Calculations on Y6BiO12 (space group R-3) with DFT (r2SCAN) yield a unit cell volume (hexagonal axes) of 794.6 Å³ and a number of atoms in the cell of 57.
With hybrid DFT (HSE06), we obtain for ScAgS2 (space group P3m1) a unit cell volume of 84.05 Å³ and a number of atoms in the cell of 4.
Calculations on TiMoN<sub>2</sub> (space group P4/mmm, No. 123) with DFT (PBEsol) yield a unit-cell volume (4 atoms) of 38.32 Å³.
With DFT (r2SCAN), we obtain for V3Si2Ge4 (space group C2) a unit-cell volume (18 atoms) of 247.7 Å³.